Simulation summary

FeZr6Cl15 (space group Im-3m) / r2SCAN+rVV10 / opposite-spin valence band edge below the VBM: 0.04 eV / spin splitting between the conduction band edges: 1.55 eV
titanium lead oxide TiPb2O6 (space group P-31m) / WC / lowest Γ-point phonon frequency excluding acoustic modes (imaginary reported as negative): -29.36 cm^-1
Ba4Ta3VO12 (space group Im-3m) / HSE06 / calculated energy gap: 0.00 eV
AuGeTe (space group Pmn21) / r2SCAN+rVV10 / density of electronic states at εF: 0.31 per eV per atom
sodium manganese scandium telluride Na2MnScTe4 (space group P2/m) / r2SCAN+rVV10 / magnitude of the Sc quadrupole coupling constant: 2.81 MHz / highest pure quadrupole resonance frequency of scandium: 0.587 MHz
Sc-Ni-In compound Sc3Ni2In (space group P4/mmm) / r²SCAN / calculated energy gap: 0.00 eV
cobalt manganese oxide CoMn4O8 (space group R-3m) / r2SCAN+U / mn* parallel to the (001) plane: 1.7 m_0 / electron m* (∥ c): 1.8 m_0
beta-InSe (space group P6_3/mmc), Sb dopant on a Se site (SbSe) / r2SCAN+rVV10 with HSE06 band edges / PL band width W(300 K) for electron capture by the 0 state: 0.26 eV